Calculated properties

Compound; Space group; System; experimental value; Method; Remark; Result
zinc-blende CuI; -; -; formation enthalpy -67.8 kJ/mol, or -0.351 eV/atom (298.15 K); BLYP; -; formation energy -0.21 eV/atom
Ti2Co2Ga; P4/mbm, #127; -; -; r2SCAN; -; "electrons per atom (filled shells, Ti 3d) 2.9; band centre from the Fermi level (filled shells, Ti 3d) -2.07 eV; electrons per atom (filled shells, Co 3d) 7.9; band centre from the Fermi level (filled shells, Co 3d) -1.99 eV; electrons per atom (filled shells, Ga 4s) 1.2; band centre from the Fermi level (filled shells, Ga 4s) -6.98 eV"
Sr2Ca2Cd2P2BiSb; Cm; -; -; HSE06; -; computed band gap 0.97 eV
CuAu5Ga4; C2/m; -; -; r2SCAN; -; elastic constant (C46) -3.0 GPa
Cmcm TiSi2 (010)/P63/mmc MoTe2 (0001) Schottky contact; -; -; -; r²SCAN+rVV10 with HSE06 band edges; this method failed a lab check: a barrier's change between two metals on one substrate; "electron barrier 0.296 eV; hole barrier 0.912 eV"
Fm-3m Au (111) on a Pnma TlAgTe (001) substrate; -; -; -; r²SCAN+rVV10; -; "shortest distance across 2.83 Å; interface dipole 1.23 eV"
Ba3SrZn2As2Sb2; Pm; -; -; r2SCAN; without LO-TO splitting; highest zone-center phonon frequency 256 cm-1
Sr5In2Bi; I4/mcm; -; -; r2SCAN; -; "nearest neighbours (In–In) 2.93 Å; nearest neighbours (Sr–In) 3.45 Å; nearest neighbours (Sr–Bi) 3.70 Å"
Mn3S4; Fd-3m; -; -; r2SCAN; -; states at the Fermi level 0.49 per eV per atom
Rb2GaPu3O12; C2/m, #12; -; -; r2SCAN; -; "nearest neighbours (Pu–O) 1.88 Å; nearest neighbours (Ga–O) 1.92 Å; nearest neighbours (Rb–O) 3.24 Å"
NaBa2Al2H11; I4/mmm; -; -; r2SCAN; -; mean electron effective mass 0.58 m_e
Na3La2PuS6; C2/m, #12; -; -; r²SCAN+rVV10; -; hole mass (at 7° from c) 34 m_e
HfO2; Pca21; Ta on Hf's site; -; HSE06; further charges may be stable; emission width at 300 K (hole capture at charge 0) 0.67 eV
SrLaAgS3; P21/m; at 300 K; -; r²SCAN+rVV10; -; "lattice thermal conductivity 1.2 W/(m K); isotopically pure lattice thermal conductivity 1.2 W/(m K); lattice thermal conductivity in 100 nm grains 0.95 W/(m K); lattice thermal diffusivity 0.71 mm²/s; isochoric heat capacity 1.65 MJ/(m³ K); heat capacity weighted anharmonic linewidth percent of frequency 4.6"
Rb2TlRuCl6; I4/m; -; -; HSE06; -; sizes of the largest moments within atomic spheres (Ru) 0.75 μB
Ag2Au6Zn; P42/mnm, #136; -; -; r2SCAN; -; "electrons per atom (filled shells, Ag 4d) 9.9; band centre from the Fermi level (filled shells, Ag 4d) -4.76 eV; electrons per atom (filled shells, Au 5d) 9.8; band centre from the Fermi level (filled shells, Au 5d) -4.44 eV; electrons per atom (filled shells, Zn 3d) 10; band centre from the Fermi level (filled shells, Zn 3d) -7.75 eV"